Calculated properties

Within r2SCAN+rVV10, Na2LiPuCl6 (R3) is found to have a saturation magnetic polarisation J_s of 0.24 T.
NpAmO₅ (C2/c, #15) was studied in r²SCAN, where its saturation magnetic polarisation J_s equals 0.43 T.
Pd6PtAu (P4/mmm) was studied in r²SCAN, where its saturation magnetic polarisation J_s equals 0.24 T and its spin polarisation P(E_F) equals -64 %.
Sr4AuO6 (R-3c) was studied in r²SCAN, where its saturation magnetic polarisation J_s equals 0.069 T.
FeRhAu₂ (P4mm, #99) was studied in r²SCAN, where its saturation magnetic polarisation J_s equals 0.78 T and its spin polarisation P(E_F) equals -35 %.
Ba₂AgIn₃ (Cm, #8) was studied in r²SCAN, where its saturation magnetic polarisation J_s equals 0.022 T and its spin polarisation P(E_F) equals 15 %.
La3MnSi2 (Pnma) was studied in r²SCAN, where its saturation magnetic polarisation J_s equals 0.16 T and its spin polarisation P(E_F) equals -55 %.
EuPuF₆ (R3̄m, #166) was studied in r2SCAN+U, where its saturation magnetic polarisation J_s equals 0.69 T and its spin polarisation P(E_F) equals 100 %.
CuNi₂Mn₃(PO₄)₆ (P1, #1) was studied in r2SCAN+U, where its saturation magnetic polarisation J_s equals 0.34 T and its spin polarisation P(E_F) equals 100 %.
Within r²SCAN, LaY₃Co₈ (R3m, #160) is found to have a saturation magnetic polarisation J_s of 0.50 T and a spin polarisation P(E_F) of -61 %.
Within r2SCAN+U, PbZnCoF₆ (P3̄1c, #163) is found to have a saturation magnetic polarisation J_s of 0.27 T.
Within r2SCAN+rVV10, Cs3PuCl7 (Cm) is found to have a saturation magnetic polarisation J_s of 0.12 T.
Ta₆CoRh₅ (Immm, #71) was studied in r²SCAN, where its saturation magnetic polarisation J_s equals 0.026 T and its spin polarisation P(E_F) equals -1 %.
V2OF5 (P1) was studied in r2SCAN+U, where its saturation magnetic polarisation J_s equals 0.12 T.
Within r²SCAN, Y2Fe9Al8 (R-3m) is found to have a saturation magnetic polarisation J_s of 0.76 T and a spin polarisation P(E_F) of 7 %.
Within r2SCAN+U, CuNpF6 (P-1) is found to have a saturation magnetic polarisation J_s of 0.20 T.